First-principles data

[PET-MAD-S 1.6 (machine-learned potential)] rhombohedral Au2 Zn3 [No. 166]: cell volume (hexagonal axes, 15 atoms) = 231.5 Å³
[r2SCAN+D3(BJ)+SOC] hexagonal Al3 Rh1 Sc3 Sn2 [No. 189]: unit-cell volume = 171.8 Å³, number of atoms in the cell = 9
[GGA-PBE] Sn5SeTe4 [C2/m]: volume of the conventional unit cell = 632.4 Å³, number of atoms in the cell = 20
[GFN1-xTB (tight binding)] SnSiGe2 [P3m1]: unit cell volume (12 atoms) = 305.8 Å³, volume per atom = 25.48 Å³
[rVV10] trigonal Se4 Sn1 Zr1 [No. 164]: conventional cell volume (6 atoms) = 159.9 Å³, volume per atom = 26.64 Å³
[GGA-PBEsol] cubic Ba1 In1 Sr1 [No. 216]: volume of the unit cell = 540.2 Å³, number of formula units Z = 4
[GGA-PBE] SrCd2Sb2 [P-3m1]: unit-cell volume = 156.9 Å³, number of formula units Z = 1
[r2SCAN+SOC] orthorhombic Mo2 Ta1 W3 [No. 35]: unit cell volume = 193.3 Å³, number of atoms in the cell = 12
[SG4] LiLuPtSn [F-43m]: unit-cell volume (16 atoms) = 283.7 Å³
[vdW-DF3-opt1] rhombohedral F6 Si1 Sr1 [No. 148]: cell volume (hexagonal axes, 24 atoms) = 318.8 Å³
[GGA-PBEsol] hexagonal C1 Sn3 [No. 186]: cell volume (Z = 2) = 184.4 Å³
[HSE] AlB2-type MnB2 [P6/mmm] (remark: not the ground state; doubtful: it relaxed to a cell whose proportions differ from the given one's by over 8%): unit cell volume = 26.83 Å³, number of atoms in the cell = 3